| formula | symmetry | theory | calculated E_gap [eV] | experiment |
|---|---|---|---|---|
| MgZnO2 | P3m1 | hybrid DFT (HSE06) | 3.53 | Mg0.5Zn0.5O (alloy): band gap = 4.5 eV (film, metastable solid solution) |
| tetragonal Ca2P | I4/mmm | hybrid DFT (HSE06) | 0.29 | - |